DFT results

Calculations on orthorhombic dysprosium silver selenide DyAgSe₂ (No. 19) with HSE06 yield an electronic permittivity of 7.27, a refractive index of 2.70, a birefringence of 0.118, a reflectance below the gap of 0.210 and an electronic polarisability of 16.0 Å³ per formula unit.
Calculations on orthorhombic CsB₃O₅ (No. 19) with r2SCAN yield an electronic permittivity of 2.44, an ionic permittivity of 3.40, a refractive index of 1.56, a birefringence of 0.043, a reflectance below the gap of 0.048 and an electronic polarisability of 9.53 Å³ per formula unit. Measurements on CsB3O5 (P212121) find a size of the birefringence of 0.059 (single crystal, approximate).
With HSE06, we obtain for ZrSnF6 (Cmme) an electronic permittivity of 2.90, a refractive index of 1.70, a birefringence of 0.063, a reflectance below the gap of 0.068 and an electronic polarisability of 10.2 Å³ per formula unit.
Calculations on Ca(BF4)2 (C2/m) with HSE06 yield an electronic permittivity of 1.79, a refractive index of 1.34, a birefringence of 0.013, a reflectance below the gap of 0.021 and an electronic polarisability of 7.01 Å³ per formula unit. Measurements on Ca(BF4)2 (Pbca) find a refractive index of 1.36 (single crystal, at 589 nm, middle principal value) and a size of the birefringence of 0.002 (single crystal, at 589 nm).
Calculations on Al2GeO5 (Pnnm) with HSE06 yield an electronic permittivity of 2.78, a refractive index of 1.67, a birefringence of 0.016, a reflectance below the gap of 0.063 and an electronic polarisability of 8.04 Å³ per formula unit.
With HSE06, we obtain for orthorhombic strontium bismuth tantalum oxide SrBi₂Ta₂O₉ (No. 36) an electronic permittivity of 4.24, a refractive index of 2.06, a birefringence of 0.058, a reflectance below the gap of 0.120 and an electronic polarisability of 28.3 Å³ per formula unit. Measurements on SrBi2Ta2O9 (Cmc21) find an electronic permittivity of 5.3. Measurements on SrBi2Ta2O9 (Cmc21) find a refractive index of 2.25 (film, at 1064 nm).
With r2SCAN and r2SCAN+rVV10, we obtain for monoclinic AuBrF₆ (No. 4) an electronic permittivity of 2.83, an ionic permittivity of 1.75, a refractive index of 1.68, a birefringence of 0.357, a reflectance below the gap of 0.065 and an electronic polarisability of 11.0 Å³ per formula unit.
Calculations on monoclinic calcium iridium oxide Ca₃IrO₆ (No. 14) with HSE06 yield an electronic permittivity of 4.89, a refractive index of 2.21, a birefringence of 0.075, a reflectance below the gap of 0.142 and an electronic polarisability of 17.2 Å³ per formula unit.
With r2SCAN, we obtain for c-In₂O₃ (using r2SCAN+D4 cell and atomic positions) an electronic permittivity of 4.30. In the lab, it shows an electronic permittivity of 4.08 (single crystal).
With HSE06, we obtain for monoclinic barium strontium telluride Ba₅SrTe₆ (No. 12) an electronic permittivity of 5.29, a refractive index of 2.30, a birefringence of 0.001, a reflectance below the gap of 0.155 and an electronic polarisability of 71.1 Å³ per formula unit.
With r2SCAN, we obtain for orthorhombic terbium gallium oxide Tb₃GaO₆ (No. 36) an electronic permittivity of 3.90, an ionic permittivity of 9.53, a refractive index of 1.98, a birefringence of 0.037, a reflectance below the gap of 0.108 and an electronic polarisability of 15.8 Å³ per formula unit.
With HSE06, we obtain for monoclinic CsBiSiS₄ (No. 14) an electronic permittivity of 5.10, a refractive index of 2.26, a birefringence of 0.408, a reflectance below the gap of 0.149 and an electronic polarisability of 26.9 Å³ per formula unit.
Calculations on Y6TeO12 (R-3) with HSE06 yield an electronic permittivity of 3.67, a refractive index of 1.92, a birefringence of 0.027, a reflectance below the gap of 0.099 and an electronic polarisability of 29.0 Å³ per formula unit.
With r2SCAN, we obtain for trigonal AgTaTeO₆ (No. 163) an electronic permittivity of 4.37, an ionic permittivity of 9.16, a refractive index of 2.09, a birefringence of 0.313, a reflectance below the gap of 0.124 and an electronic polarisability of 15.6 Å³ per formula unit.
With HSE06, we obtain for rhombohedral BaTa₂O₃(PO₄)₂ (No. 166) an electronic permittivity of 3.24, a refractive index of 1.80, a birefringence of 0.068, a reflectance below the gap of 0.082 and an electronic polarisability of 24.1 Å³ per formula unit.
Calculations on NiSeO3 (Pnma) with r2SCAN+U and HSE06 yield an electronic permittivity of 4.24, an ionic permittivity of 5.06, a refractive index of 2.06, a birefringence of 0.147, a reflectance below the gap of 0.120 and an electronic polarisability of 6.84 Å³ per formula unit.
Calculations on arsenopyrite-type RuSbS with r2SCAN yield an electronic permittivity of 18.3, an ionic permittivity of 8.49, a refractive index of 4.28, a birefringence of 0.154, a reflectance below the gap of 0.386 and an electronic polarisability of 11.3 Å³ per formula unit.
With r2SCAN, we obtain for CaSiF6 (Fm-3m) (remark: has imaginary modes) an electronic permittivity of 1.78, a refractive index of 1.34, a birefringence of 0.000, a reflectance below the gap of 0.021, an electronic polarisability of 6.02 Å³ per formula unit and a highest polar longitudinal frequency of 836 cm-1.
Calculations on monoclinic yttrium vanadium fluoride YVF₅ (No. 15) with r2SCAN+U and HSE06 yield an electronic permittivity of 2.18, an ionic permittivity of 3.76, a refractive index of 1.48, a birefringence of 0.035, a reflectance below the gap of 0.037 and an electronic polarisability of 7.11 Å³ per formula unit.
Calculations on triclinic CaCrP₂O₇ (No. 2) with r2SCAN+U and HSE06 yield an electronic permittivity of 2.79, an ionic permittivity of 4.48, a refractive index of 1.67, a birefringence of 0.029, a reflectance below the gap of 0.063 and an electronic polarisability of 11.9 Å³ per formula unit.
Calculations on SrNb2O6 (P21/c) with HSE06 yield an electronic permittivity of 4.41, a refractive index of 2.10, a birefringence of 0.157, a reflectance below the gap of 0.126 and an electronic polarisability of 15.2 Å³ per formula unit.
Calculations on BaAgBSe3 (C2/m) with r2SCAN and r2SCAN+rVV10 (remark: has imaginary modes) yield an electronic permittivity of 6.23, an ionic permittivity of 7.70, a refractive index of 2.50, a birefringence of 0.369, a reflectance below the gap of 0.183 and an electronic polarisability of 23.1 Å³ per formula unit.
Calculations on tetragonal barium yttrium fluoride Ba₃Y₂F₁₂ (No. 127) with r2SCAN yield an electronic permittivity of 2.40, an ionic permittivity of 10.9, a refractive index of 1.55, a birefringence of 0.002, a reflectance below the gap of 0.047 and an electronic polarisability of 20.3 Å³ per formula unit.
Calculations on Rb2Ti(IO3)6 (R-3) with HSE06 yield an electronic permittivity of 3.80, a refractive index of 1.95, a birefringence of 0.015, a reflectance below the gap of 0.104 and an electronic polarisability of 50.2 Å³ per formula unit.